Computed values

Formula, Space group, System, Method, Remark, Result
Al4Ru5Nb (1 1 0), "P4/mmm, no. 123", slab thickness = 6.4 Å, PBEsol, -, density of states within about 0.2 eV of the Fermi energy 1.076 states/eV per atom
NiPtTa4 (1 0 1), "P4/mcc, no. 124", slab thickness = 5.9 Å, BEEF-vdW, -, density of states within about 0.2 eV of the Fermi energy 1.118 states/eV per atom
Al4Ga2NiY, "P4/mmm, no. 123", -, PBEsol, -, density of states within about 0.2 eV of the Fermi energy 0.190 states/eV per atom; isotropic shear modulus μ (Hill approximation) 61.52 GPa; VRH Young's modulus 153.0 GPa; elastic stiffness c11 183.4 GPa; elastic stiffness c12 43.58 GPa; elastic stiffness c13 72.20 GPa
RuLaLiCsO6, "F-43m, no. 216", -, r2SCAN, -, density of states within about 0.2 eV of the Fermi energy 0.542 states/eV per atom
CGeSi3, "Imm2, no. 44", -, vdW-DF2, -, density of states within about 0.2 eV of the Fermi energy 0.041 states/eV per atom
L12 AlCu3, -, -, HSE06, -, density of states within about 0.2 eV of the Fermi energy 0.234 states/eV per atom; average Fermi velocity 13.72 10⁵ m/s
Cu4Ag3, "R-3m, no. 166", -, LDA (VWN), -, density of states within about 0.2 eV of the Fermi energy 0.287 states/eV per atom
GaHf2N, "R-3m, no. 166", -, r2SCAN, -, density of states within about 0.2 eV of the Fermi energy 0.345 states/eV per atom; average Fermi velocity 5.530 10⁵ m/s
GaCo2Hf, "Fm-3m, no. 225", -, LDA (VWN), -, density of states within about 0.2 eV of the Fermi energy 0.635 states/eV per atom; average Fermi velocity 2.971 10⁵ m/s; spin polarisation of the electronic states near the Fermi level 26.33 %; maximum atom-resolved spin moment 0.455 μB
Ru2Ga3, I4/mmm, "+1.5% uniaxial strain along [100], other dimensions held", r2SCAN, -, density of states within about 0.2 eV of the Fermi energy 0.348 states/eV per atom; energy relative to the unstrained structure 3.018 meV atom⁻¹; uniaxial stress σ (positive in tension) 4.520 GPa
Au3Ba2Si, "Pmm2, no. 25", -, PBEsol, -, density of states within about 0.2 eV of the Fermi energy 0.585 states/eV per atom; isotropic shear modulus μ (Hill approximation) 19.58 GPa; VRH Young's modulus 52.63 GPa; ν_H 0.344; polycrystalline longitudinal elastic wave velocity v_l 2.981 km s⁻¹; polycrystalline transverse sound velocity 1.455 km s⁻¹
LiCd9, "P4/mmm, no. 123", constrained to the Ag9Li lattice, HSE06, doubtful: it relaxed to a cell whose proportions differ from the given one's by over 8%, density of states within about 0.2 eV of the Fermi energy 0.236 states/eV per atom
TaSSe, -, "sheet, uniaxial strain ε_xx = +1%, x ∥ shortest lattice vector", PBEsol, -, density of states within about 0.2 eV of the Fermi energy 0.807 states/eV per atom; energy relative to the unstrained structure 0.818 meV atom⁻¹; uniaxial stress as force per unit width (positive for tension) 0.952 N/m
RuFe2AlC, P4/mmm, -, r2SCAN, -, density of states within about 0.2 eV of the Fermi energy 0.641 states/eV per atom; spin polarisation of the electronic states near the Fermi level -23.80 %; maximum atom-resolved spin moment 2.174 μB
Ba2Cd, I4/mmm, "(110) surface, 17.8 Å film", r2SCAN+SOC, -, density of states within about 0.2 eV of the Fermi energy 1.041 states/eV per atom
Ag2Rh3Zn, P4/mmm, on the lattice of Ag2Cu3Zn, HSE06, -, density of states within about 0.2 eV of the Fermi energy 0.581 states/eV per atom; spin polarisation of the electronic states near the Fermi level -51.69 %; maximum atom-resolved spin moment 1.286 μB